r²SCAN gives Bi2CuO4 in I4/mmm a K/G of 2.64, a longitudinal sound velocity of 4.84 km/s, a shear wave velocity of 2.43 km/s, an average sound velocity of 2.73 km/s, a Debye temperature θ_D of 339 K and a minimum phonon thermal conductivity of 0.94 W/(m·K).

r²SCAN gives orthorhombic FeMnP₂ in No. 26 (remark: metallic, and in good metals electrons carry most of the heat) a K/G of 1.16, a longitudinal sound velocity of 7.25 km/s, a shear wave velocity of 4.60 km/s, an average sound velocity of 5.06 km/s, a Debye temperature θ_D of 661 K and a minimum phonon thermal conductivity of 1.8 W/(m·K).

r²SCAN gives rhombohedral Cu₂Mg₂Pd in No. 166 (remark: metallic, and in good metals electrons carry most of the heat) a K/G of 2.58, a longitudinal sound velocity of 4.69 km/s, a shear wave velocity of 2.37 km/s, an average sound velocity of 2.66 km/s, a Debye temperature θ_D of 323 K and a minimum phonon thermal conductivity of 0.88 W/(m·K).

r²SCAN predicts that orthorhombic B₄V₃W₃ in No. 38 (remark: metallic, and in good metals electrons carry most of the heat) has a K/G of 1.41, a longitudinal sound velocity of 7.26 km/s, a shear wave velocity of 4.39 km/s, an average sound velocity of 4.85 km/s, a Debye temperature θ_D of 658 K and a minimum phonon thermal conductivity of 1.9 W/(m·K).

r²SCAN gives La2Cu3Al5 in Ibam (remark: metallic, and in good metals electrons carry most of the heat) a K/G of 1.72, a longitudinal sound velocity of 5.43 km/s, a shear wave velocity of 3.11 km/s, an average sound velocity of 3.45 km/s, a Debye temperature θ_D of 384 K and a minimum phonon thermal conductivity of 0.90 W/(m·K).

r²SCAN+rVV10 gives hexagonal As₂FeLa₆ in No. 189 (remark: metallic, and in good metals electrons carry most of the heat) a K/G of 2.01, a longitudinal sound velocity of 3.43 km/s, a shear wave velocity of 1.88 km/s, an average sound velocity of 2.09 km/s, a Debye temperature θ_D of 206 K and a minimum phonon thermal conductivity of 0.44 W/(m·K).

r²SCAN gives monoclinic Ga₂In₃Mg₄ in No. 12 (remark: metallic, and in good metals electrons carry most of the heat) a K/G of 2.72, a longitudinal sound velocity of 3.88 km/s, a shear wave velocity of 1.93 km/s, an average sound velocity of 2.16 km/s, a Debye temperature θ_D of 230 K and a minimum phonon thermal conductivity of 0.55 W/(m·K).

r²SCAN predicts that rhombohedral Au₂Ga₂Mg₂Y in No. 166 (remark: metallic, and in good metals electrons carry most of the heat) has a K/G of 2.24, a longitudinal sound velocity of 4.00 km/s, a shear wave velocity of 2.11 km/s, an average sound velocity of 2.36 km/s, a Debye temperature θ_D of 259 K and a minimum phonon thermal conductivity of 0.62 W/(m·K).